Computed values

At the r2SCAN+U level, Cs6InGaNb8W8O48 (space group P1) shows a unit-cell volume (72 atoms) of 1135 Å³. At the r²SCAN level, orthorhombic Rb3AuPb4 (space group #59) shows a unit-cell volume (16 atoms) of 664.2 Å³ and a volume per atom of 41.51 Å³. At the MACE-MPA-0 (machine-learned potential) level, monoclinic Zr5Se2S2 (space group #12) shows a unit-cell volume of 382.6 Å³ and a number of formula units Z of 2. At the MACE-MPA-0 (machine-learned potential) level, L12 PdFe3 (space group Pm-3m) shows a unit-cell volume of 51.97 Å³ and a number of atoms in the cell of 4. According to SCAN0, tetragonal Hg2SnGeP4 (space group #82) has a unit-cell volume of 371.3 Å³ and a number of formula units Z of 2. According to r²SCAN, tetragonal V5RhZn2 (space group #115) has a unit-cell volume of 105.5 Å³ and a number of formula units Z of 1. According to MACE-MPA-0 (machine-learned potential), monoclinic InPd2SnBi (space group #12) has a unit-cell volume of 464.1 Å³ and a number of atoms in the cell of 20. According to PBEsol, tetragonal Sc3HfAg4 (space group #123) has a unit-cell volume (Z = 1) of 154.0 Å³. At the PBEsol level, trigonal In2NAs (space group #156) shows a unit-cell volume (4 atoms) of 84.89 Å³ and a volume per atom of 21.22 Å³. At the r²SCAN level, half-Heusler DyNiSb shows a unit-cell volume (12 atoms) of 253.2 Å³. According to r²SCAN, NaCl-type HfC has a unit-cell volume (Z = 4) of 99.92 Å³. According to PET-OMAD-S (machine-learned potential), Heusler TiNi2Ga (space group #225) has a unit-cell volume of 196.3 Å³ and a number of atoms in the cell of 16. At the r²SCAN level, cubic Ca4Bi3 (space group #220) shows a unit-cell volume of 897.7 Å³ and a number of formula units Z of 4. At the PBEsol level, Cr3W2 (space group C2/m) shows a unit-cell volume (20 atoms) of 262.3 Å³. According to r2SCAN+U, GaRhZrO5 (space group Pbam) has a unit-cell volume (32 atoms) of 338.9 Å³ and a volume per atom of 10.59 Å³. According to MACE-MPA-0+D3(BJ) (machine-learned potential), rhombohedral YbOCl (space group #166) has a unit-cell volume (hexagonal axes, Z = 6) of 374.3 Å³. At the PBEsol level, monoclinic CdZn2SSe2 (space group #8) shows a unit-cell volume (12 atoms) of 277.0 Å³. According to MS-B86bl, Hf3ZrN (space group Pm-3m) has a unit-cell volume (Z = 1) of 90.69 Å³. At the r2SCANh level, tetragonal Mg4Ga7AlSn4N16 (space group #82) shows a unit-cell volume (64 atoms) of 793.6 Å³ and a volume per atom of 12.40 Å³. According to PBEsol, YNbSe4 (space group I41/a) has a unit-cell volume of 607.7 Å³ and a number of atoms in the cell of 24. At the PET-MAD-S 1.6 (machine-learned potential) level, TiTaSi4 (space group F222) shows a unit-cell volume of 338.3 Å³ and a number of atoms in the cell of 24. At the MACE-MPA-0 (machine-learned potential) level, tetragonal Sr2GaNbO6 (space group #87) shows a unit-cell volume of 254.9 Å³, a number of formula units Z of 2 and a volume per atom of 12.75 Å³. According to PET-MAD-S 1.6 (machine-learned potential), cubic AgI (space group #225) has a unit-cell volume of 233.6 Å³ and a number of atoms in the cell of 8. According to r²SCAN, tetragonal Ni5Cu2Al (space group #139) has a unit-cell volume of 175.2 Å³ and a number of formula units Z of 2. At the r2SCAN+SOC level, tetragonal Ti4Pd (space group #139) shows a unit-cell volume of 164.7 Å³, a number of atoms in the cell of 10 and a volume per atom of 16.47 Å³. According to r²SCAN, orthorhombic MgCr2Pt9 (space group #65) has a unit-cell volume of 357.6 Å³ and a number of formula units Z of 2. According to mBEEF, tetragonal BaPt2Zn4 (space group #139) has a unit-cell volume of 244.0 Å³, a number of formula units Z of 2 and a volume per atom of 17.43 Å³. At the PET-OMAD-S (machine-learned potential) level, monoclinic SnTiO4 (space group #9) shows a unit-cell volume of 579.8 Å³, a number of formula units Z of 4 and a volume per atom of 24.16 Å³. At the r2SCAN+U+rVV10 level, LiV2OF7 (space group C2/m) shows a unit-cell volume (22 atoms) of 231.7 Å³ and a volume per atom of 10.53 Å³. According to PBEsol, rock-salt SrO (space group Fm-3m) has a unit-cell volume of 134.4 Å³, a number of atoms in the cell of 8 and a volume per atom of 16.80 Å³. At the HSEsol level, tetragonal MgCdSiS4 (space group #82) shows a unit-cell volume of 330.1 Å³, a number of formula units Z of 2 and a volume per atom of 23.58 Å³. According to r²SCAN, orthorhombic MgHg3S3Te (space group #31) has a unit-cell volume of 437.7 Å³ and a number of formula units Z of 2.